DFT (r2SCAN) gives Ir2 O7 Sr2 (Fd3̄m) an enthalpy of formation of -1.71 eV per atom.
DFT (r2SCAN) predicts that Al2CS (R-3m) has a ρ of 2.56 g/cc, a decomposition energy (negative if stable) of -31 meV per atom and a cohesive energy per atom of 5.16 eV per atom.
r2SCAN+rVV10 gives Mn1 Rb2 S4 Sn1 (I4̄) a ΔE to next VB (same spin) of 0.62 eV.
DFT (PBEsol) predicts that Ca1 Cl8 Sr1 Zn2 (I4̄) has a cell volume per atom of 23.6 Å3/atom.
DD-RSH-CAM predicts that a N self-interstitial (Nᵢ) in C1 Ca4 N4 (Pnma) has a (2+/+) double donor level above the valence band of 0.44 eV, a (2+/+) double donor level below the conduction band of 2.99 eV, a (+/0) donor level above the valence band of 1.72 eV, a donor ionization energy (+/0) of 1.70 eV, an acceptor ionization energy (0/-) of 2.52 eV and a (0/-) acceptor level below the conduction band of 0.90 eV.
DFT (r2SCAN) gives HfMnRuPt (F-43m) an absorptive part of the interband relative permittivity at 3 eV of 16 and an absorptive part of the interband relative permittivity at 5 eV of 11.
HSE06+D3 gives Hg1 I6 W1 (P1̄) a theoretical lowest direct bandgap of 1.49 eV and a ρ of 6.38 g/cc.
DFT (r2SCAN) gives Ca2 Cu7 Ga1 (P4̄m2) a cell volume per atom of 16.4 Å3/atom.
r2SCAN with HSE06 band edges gives a H interstitial (Hᵢ) in scheelite-type YVO₄ (I4₁/a) an emission FWHM at 300 K for hole capture in charge state 0 of 0.67 eV.
r2SCAN+U gives Co1 O12 Ru2 Sr6 (C2/m) (at 600 K) a lattice contribution to the thermal conductivity parallel to a of 1.7 W/m-K, a b-axis lattice thermal conductivity of 1.8 W/m-K and a κ_lat (c axis) of 1.7 W/m-K.
DFT (r2SCAN) predicts that Hf1 Ti2 Zr6 (P6/mmm) has a lightness (L*) of 80, a CIELAB a* of 0.00, a CIE 1976 b* coordinate of -2 and a colour coordinate C* (CIELAB) of 2.
Stillinger-Weber (force field) predicts that Cd2Hg2Se3Te (P3m1) has a bulk modulus B of 49 GPa.
WC predicts that Cu1 Ta1 Ti1 V1 (Ama2) has a D(E) averaged from about 0.4 eV below to about 0.4 eV above EF of 1.086 states/eV per atom.
Measurements on Y6WO12 (Fm-3m) find a density of 6000 kg/m³. DFT (r2SCAN) gives Y6WO12 (R-3) a ρ of 5.89 g/cc, a decomposition energy (negative if stable) of -9 meV per atom and a cohesive energy per atom of 7.14 eV per atom.
r2SCAN+U gives Am1 Cr1 O6 Te1 (P3̄1c) an average Bader charge of Cr of 1.89 e, an average Bader charge of Am of 2.25 e, an average Bader charge of Te of 3.41 e and an average Bader charge of O of -1.26 e.
r2SCAN with HSE06 band edges predicts that V on Ga's site in CaGa2Se4 (Fddd) (site 32h at 0.08 0.3 0.25, in the growth that favours it most) has a formation energy in the +2 charge state with the Fermi level at the valence band maximum of -0.13 eV, a formation energy in the +1 charge state with the Fermi level at the valence band maximum of 0.06 eV, a formation energy in the 0 charge state with the Fermi level at the valence band maximum of 0.79 eV, a formation energy in the -1 charge state with the Fermi level at the valence band maximum of 2.89 eV and a formation energy in the -2 charge state with the Fermi level at the valence band maximum of 6.17 eV.
DFT (r2SCAN) predicts that Ta4NbW (P4/mmm) has a Tc assuming an effective Coulomb repulsion μ* of 0.10 of 6.8 K and a Tc assuming an effective Coulomb repulsion μ* of 0.16 of 3.9 K.
DFT (r2SCAN) predicts that Ni2 Ru1 Sc4 (R3̄m) has a reflectance at a wavelength of 450 nm of 44 %, a reflectance at a wavelength of 550 nm of 42 %, a reflectance at a wavelength of 633 nm of 41 % and a reflectance at a wavelength of 650 nm of 45 %.
DFT (r2SCAN) predicts that the Ca2 O4 Ru1 (100) surface (Pbca) (O termination above O and Ca₂Ru, from the bulk band edges) has a surface electron affinity (EA) of 3.58 eV.
r2SCAN+rVV10 predicts that As2 Ba4 P1 (I4̄2d) has a total magnetic moment per atom of 0.08 μB/atom.
PET-MAD-S 1.6 (machine-learned potential) predicts that As2 La6 P1 Sb3 (C2/m) has a polycrystalline shear wave velocity of 2.473 km/s and a Debye temperature from elastic wave velocities of 257.4 K.
r2SCAN+rVV10 with HSE06 band edges gives a H interstitial (Hᵢ) in As1 In1 Se3 (Cmc2₁) (in the growth that favours it most) a formation energy in the +1 charge state with the Fermi level at the valence band maximum of 0.61 eV and a formation energy in the -1 charge state with the Fermi level at the valence band maximum of 2.07 eV.
DFT (r2SCAN) gives Ca1 Rh2 Y2 (P4/mbm) an absorptive part of the interband relative permittivity at 0.5 eV of 57, an absorptive part of the interband relative permittivity at 0.75 eV of 49, an absorptive part of the interband relative permittivity at 1 eV of 39, an absorptive part of the interband relative permittivity at 1.25 eV of 29, an absorptive part of the interband relative permittivity at 1.5 eV of 21 and an absorptive part of the interband relative permittivity at 2 eV of 17.
DFT (r2SCAN) predicts that Ge3 Na2 P3 (C2/m) has a mean onsite force constant of the sodium atoms of 25 N/m, a mean onsite force constant of the germanium atoms of 180 N/m and a mean onsite force constant of the phosphorus atoms of 156 N/m.